Simulation summary

When SnH4 (Cmcm, #63) is calculated with DFT (PBEsol), the unit-cell volume (Z = 4) is 205.3 Å³ and the volume per atom is 10.27 Å³.
We ran r²SCAN+SOC on NbScGe (P4/nmm, #129) and found that its unit cell volume is 114.0 Å³ and its number of atoms in the cell is 6.
When layered Cs3Sb2I9 is calculated with BLYP, the unit cell volume is 795.3 Å³ and the number of formula units Z is 1.
We ran r2SCAN meta-GGA on ZnAgF4 (P2_1/c, #14) and found that its unit cell volume (24 atoms) is 310.6 Å³.